Calculated properties

formula & symmetry & theory & result \\
\hline
CuTl5Se8 & P-42m & LDA & unit-cell volume (14 atoms) 386.2 Å³; volume per atom 27.59 Å³ \\
KZnSb & P6$_{3}$/mmc & r2SCAN+rVV10 & unit-cell volume (Z = 2) 182.5 Å³; volume per atom 30.41 Å³ \\
CaPdH$_{6}$ & R-3m & revTPSS & unit-cell volume (hexagonal axes, 24 atoms) 216.2 Å³ \\
triclinic C12H16Cl2AuN4O2 & P-1 & HSE06+D3(BJ) & unit-cell volume (Z = 1) 375.8 Å³ \\
KScZr2O2N2 & R3m & r²SCAN & unit-cell volume (hexagonal axes) 310.3 Å³; number of formula units Z 3 \\
AgReO4 & I41/a & LAK & unit-cell volume (Z = 4) 345.5 Å³; volume per atom 14.40 Å³ \\
ScGa$_{2}$Al$_{2}$N$_{5}$ & C2/m & PET-OMat-S (machine-learned potential) & unit-cell volume (20 atoms) 192.4 Å³; volume per atom 9.619 Å³ \\
zinc-blende SnGe & - & r²SCAN & unit-cell volume 230.3 Å³; number of formula units Z 4 \\
CaInGeH & P3m1 & HISS & unit-cell volume 81.63 Å³; number of atoms in the cell 4 \\
monoclinic InSe & C2/m & vdW-DF3-opt2 & unit-cell volume 211.1 Å³; number of atoms in the cell 8 \\
SrMgAg$_{2}$Au$_{3}$ & C2 & GGA-PBEsol & unit-cell volume (14 atoms) 276.1 Å³; volume per atom 19.72 Å³ \\
TaOF2 & P4/mmm & AM05 & unit-cell volume (4 atoms) 63.86 Å³; volume per atom 15.96 Å³ \\
monoclinic magnesium wolframate & - & r2SCAN+U & unit-cell volume (Z = 2) 131.2 Å³ \\
CBrN & Imm2 & r2SCAN+D4 & unit-cell volume (6 atoms) 146.3 Å³ \\
TlPbBi & Cmc2$_{1}$ & r²SCAN & unit-cell volume (12 atoms) 395.9 Å³ \\
Sn2Se3S & Fmm2 & HISS & unit-cell volume 596.0 Å³; number of formula units Z 4 \\